Simulation summary

| compound | space group | system | theory | remark | result |
|---|---|---|---|---|---|
| tetragonal ordered CdSe$_{0.5}$S$_{0.5}$ | P-4m2 | $\mathrm{V_{Cd}}$ center | r²SCAN+rVV10 with HSE06 band edges | - | zero-phonon line for electron capture in charge state -1 0.63 eV; E$_{rel}$ (e⁻ capture at q = -1) 0.52 eV; average phonon energy for electron capture in charge state -1 14 meV; lower bound on the electron–phonon coupling strength (Huang–Rhys S) for electron capture at defect charge -1 36.8; classical energy barrier to non-radiative electron capture by the defect in charge state -1 0.01 eV |
| Hf3ZrO8 | P1 | interstitial O | r²SCAN with HSE06 band edges | - | zero-phonon line for electron capture in charge state 0 3.17 eV; classical energy barrier to non-radiative electron capture by the defect in charge state 0 0.00 eV |
| 2H-WSe$_2$ | - | $\mathrm{Co_{W}}$ center | HSE06 | - | zero-phonon line for electron capture in charge state 0 0.81 eV; E$_{rel}$ (e⁻ capture at q = 0) 0.06 eV; luminescence band maximum for radiative capture of an electron by the defect with charge 0 0.75 eV; full width at half maximum of the emission band at room temperature for electron capture at charge 0 0.13 eV |
| double perovskite Sr$_2$MgMoO$_6$ | I4/m | $\mathrm{Mg_{Mo}}$ center | r²SCAN with HSE06 band edges | further charges may be stable | zero-phonon line for electron capture in charge state -2 1.80 eV; E$_{rel}$ (e⁻ capture at q = -2) 0.56 eV; average phonon energy for electron capture in charge state -2 49 meV; lower bound on the electron–phonon coupling strength (Huang–Rhys S) for electron capture at defect charge -2 11.4; classical energy barrier to non-radiative electron capture by the defect in charge state -2 0.69 eV; luminescence band maximum for radiative capture of an electron by the defect with charge -2 1.24 eV |
| PKU-5 (Al4B6O15) | - | Mg on Al's site, site 3a at 0 0 0 | r²SCAN with HSE06 band edges | further charges may be stable | zero-phonon line for electron capture in charge state 0 5.87 eV; E$_{rel}$ (e⁻ capture at q = 0) 1.46 eV; average phonon energy for electron capture in charge state 0 109 meV; lower bound on the electron–phonon coupling strength (Huang–Rhys S) for electron capture at defect charge 0 13.4; classical energy barrier to non-radiative electron capture by the defect in charge state 0 3.34 eV; luminescence band maximum for radiative capture of an electron by the defect with charge 0 4.41 eV |
| 3C-SiC | F-43m | $\mathrm{B_{C}}$ center | HSE06 | further charges may be stable | zero-phonon line for electron capture in charge state 0 1.51 eV; E$_{rel}$ (e⁻ capture at q = 0) 0.40 eV; average phonon energy for electron capture in charge state 0 89 meV; lower bound on the electron–phonon coupling strength (Huang–Rhys S) for electron capture at defect charge 0 4.5; classical energy barrier to non-radiative electron capture by the defect in charge state 0 0.77 eV; luminescence band maximum for radiative capture of an electron by the defect with charge 0 1.11 eV |
| tetragonal Ag$_2$MgGeO$_4$ | I-4 | $\mathrm{V_{Ag}}$ center, Wyck. 2c, x/a = 0, y/b = 0.5, z/c = 0.25 | r²SCAN with HSE06 band edges | further charges may be stable | zero-phonon line for electron capture in charge state 0 0.95 eV; E$_{rel}$ (e⁻ capture at q = 0) 0.72 eV; average phonon energy for electron capture in charge state 0 56 meV; lower bound on the electron–phonon coupling strength (Huang–Rhys S) for electron capture at defect charge 0 12.9; classical energy barrier to non-radiative electron capture by the defect in charge state 0 0.02 eV |
| cubic ordered Cd$_{0.125}$Zn$_{0.875}$Se | F-43m | $\mathrm{Fe_{Zn}}$ center, 24g site at (0.0, 0.25, 0.25) | r²SCAN with HSE06 band edges | - | zero-phonon line for electron capture in charge state +1 1.47 eV; E$_{rel}$ (e⁻ capture at q = +1) 0.20 eV; average phonon energy for electron capture in charge state +1 24 meV; lower bound on the electron–phonon coupling strength (Huang–Rhys S) for electron capture at defect charge +1 8.3; classical energy barrier to non-radiative electron capture by the defect in charge state +1 2.01 eV; luminescence band maximum for radiative capture of an electron by the defect with charge +1 1.27 eV |
| orthorhombic LaInO$_3$ | Pnma | $\mathrm{V_{La}}$ center | r²SCAN with HSE06 band edges | further charges may be stable | zero-phonon line for electron capture in charge state -2 2.65 eV; E$_{rel}$ (e⁻ capture at q = -2) 0.96 eV; average phonon energy for electron capture in charge state -2 43 meV; lower bound on the electron–phonon coupling strength (Huang–Rhys S) for electron capture at defect charge -2 22.3; classical energy barrier to non-radiative electron capture by the defect in charge state -2 0.75 eV; luminescence band maximum for radiative capture of an electron by the defect with charge -2 1.69 eV |
| aragonite (CaCO$_3$) | - | $\mathrm{Li_{Ca}}$ center | r²SCAN with HSE06 band edges | further charges may be stable | zero-phonon line for electron capture in charge state 0 4.50 eV; E$_{rel}$ (e⁻ capture at q = 0) 1.28 eV; average phonon energy for electron capture in charge state 0 77 meV; classical energy barrier to non-radiative electron capture by the defect in charge state 0 2.02 eV; luminescence band maximum for radiative capture of an electron by the defect with charge 0 3.22 eV; full width at half maximum of the emission band at room temperature for electron capture at charge 0 0.78 eV |
| orthorhombic Sr$_2$MgSb$_2$ (strontium magnesium antimonide) | Cmc2$_1$ | $\mathrm{O_{Sb}}$ center, Wyckoff position 4a (0, 0.17, 0.74) | r²SCAN+rVV10 with HSE06 band edges | - | ZPL for capture of a valence-band hole (initial charge state 0) 0.98 eV; d$_{FC}$ (hole capture, initial charge state 0) 0.41 eV; avg. phonon energy (h⁺ capture at q = 0) 27 meV; lower bound on the Huang–Rhys factor S for hole capture in charge state 0 15.2; classical barrier ΔE$_b$ for non-radiative hole capture in the 0 charge state 0.19 eV; PL band maximum ħω_max for radiative capture of a VBM hole in charge state 0 0.56 eV |
| bismuthinite (Bi2S3) | Pnma | S on Bi's site, site 4c at 0.01 0.25 0.17 | r²SCAN+rVV10 with HSE06 band edges | - | ZPL for capture of a valence-band hole (initial charge state 0) 1.17 eV; d$_{FC}$ (hole capture, initial charge state 0) 0.78 eV; avg. phonon energy (h⁺ capture at q = 0) 11 meV; lower bound on the Huang–Rhys factor S for hole capture in charge state 0 70.3; classical barrier ΔE$_b$ for non-radiative hole capture in the 0 charge state 0.05 eV |